Calculated properties

formula  symmetry  method  result
Al4GaAu3Y2  P-4m2  DFT (r2SCAN)  Im ε_inter at ħω = 0.5 eV 69; Im ε_inter at ħω = 0.75 eV 30; Im ε_inter at ħω = 1 eV 24; Im ε_inter at ħω = 1.25 eV 18; Im ε_inter at ħω = 1.5 eV 14; Im ε_inter at ħω = 2 eV 16
Ca3Rh2In3  P-62m  DFT (r2SCAN)  Im ε_inter at ħω = 3 eV 8.1; Im ε_inter at ħω = 5 eV 3.6
PtPd2Cr  P4/mmm  DFT (r2SCAN)  Im ε_inter at ħω = 0.5 eV 136; Im ε_inter at ħω = 0.75 eV 67; Im ε_inter at ħω = 1 eV 39; Im ε_inter at ħω = 1.25 eV 30; Im ε_inter at ħω = 1.5 eV 21; Im ε_inter at ħω = 2 eV 13
Au7Pt5Sr  Imm2  DFT (r2SCAN)  Im ε_inter at ħω = 0.5 eV 98; Im ε_inter at ħω = 0.75 eV 47; Im ε_inter at ħω = 1 eV 39; Im ε_inter at ħω = 1.25 eV 30; Im ε_inter at ħω = 1.5 eV 22; Im ε_inter at ħω = 2 eV 16
Sn2AgMgLa  I-4m2  DFT (r2SCAN)  Im ε_inter at ħω = 3 eV 14; Im ε_inter at ħω = 5 eV 7.3
Sn2AgCa  I4/mmm  DFT (r2SCAN)  Im ε_inter at ħω = 0.5 eV 96; Im ε_inter at ħω = 0.75 eV 120; Im ε_inter at ħω = 1 eV 83; Im ε_inter at ħω = 1.25 eV 58; Im ε_inter at ħω = 1.5 eV 37; Im ε_inter at ħω = 2 eV 19
ordered Ir2ZnSn0.5Ge0.5  P4/mmm  DFT (r2SCAN)  Im ε_inter at ħω = 0.5 eV 29; Im ε_inter at ħω = 0.75 eV 19; Im ε_inter at ħω = 1 eV 14; Im ε_inter at ħω = 1.25 eV 12; Im ε_inter at ħω = 1.5 eV 12; Im ε_inter at ħω = 2 eV 12
Pd2NiY3  P4/mmm  DFT (r2SCAN)  Im ε_inter at ħω = 3 eV 6.3; Im ε_inter at ħω = 5 eV 9.6
Co2MnSc2  Immm  DFT (r2SCAN)  Im ε_inter at ħω = 3 eV 16; Im ε_inter at ħω = 5 eV 6.7
Cu3Rh3S8  R-3m  DFT (r2SCAN)  Im ε_inter at ħω = 0.5 eV 42; Im ε_inter at ħω = 0.75 eV 18; Im ε_inter at ħω = 1 eV 7.5; Im ε_inter at ħω = 1.25 eV 10; Im ε_inter at ħω = 1.5 eV 11; Im ε_inter at ħω = 2 eV 11
SnGaZnSb3  Imm2  r2SCAN+rVV10  Im ε_inter at ħω = 0.5 eV 2.3; Im ε_inter at ħω = 0.75 eV 2.9; Im ε_inter at ħω = 1 eV 4.8; Im ε_inter at ħω = 1.25 eV 9.8; Im ε_inter at ħω = 1.5 eV 13; Im ε_inter at ħω = 2 eV 12
SnIn2Pd2RhLa3  Amm2  DFT (r2SCAN)  Im ε_inter at ħω = 0.5 eV 58; Im ε_inter at ħω = 0.75 eV 38; Im ε_inter at ħω = 1 eV 30; Im ε_inter at ħω = 1.25 eV 26; Im ε_inter at ħω = 1.5 eV 18; Im ε_inter at ħω = 2 eV 15